{"compound": "CaLa2Zn", "space_group": "P4/mmm", "system": "+1.6% biaxial strain in the (100) plane, other dimensions held", "method": "HSE06", "remark": "without LO-TO splitting", "highest Γ-point phonon frequency [1/cm]": 133}
{"compound": "CdZn(NH₂)F₃", "space_group": "Cmc2₁", "method": "r2SCAN", "self-trapping energy for holes [eV]": 0.93, "energy of the self-trapped hole level above the valence band maximum [eV]": 2.21}